Simulation summary

Task: estimate the diffusion Monte Carlo on cohesion (with LDA's fixed nodes) result for Be3AsP [I212121].
Answer: cohesive energy by diffusion Monte Carlo 3.51 eV per atom

Task: estimate the diffusion Monte Carlo on cohesion (with LDA's fixed nodes) result for orthorhombic BeSiN2 [Pna21].
Answer: cohesive energy by diffusion Monte Carlo 5.87 eV per atom

Q: What does diffusion Monte Carlo on cohesion (with LDA's fixed nodes) give for Ca2Si [Fm-3m]?
A: The cohesive energy by diffusion Monte Carlo is 3.23 eV per atom.

Task: estimate the diffusion Monte Carlo on cohesion (with LDA's fixed nodes) result for downeyite (selenium dioxide).
Answer: cohesive energy by diffusion Monte Carlo 3.30 eV per atom

Task: estimate the diffusion Monte Carlo on cohesion (with LDA's fixed nodes) result for Cs3SbS4 [Pnma].
Answer: cohesive energy by diffusion Monte Carlo 3.24 eV per atom

Task: estimate the diffusion Monte Carlo on cohesion (with LDA's fixed nodes) result for LiCaAlAs2 [P3m1, trigonal].
Answer: cohesive energy by diffusion Monte Carlo 3.52 eV per atom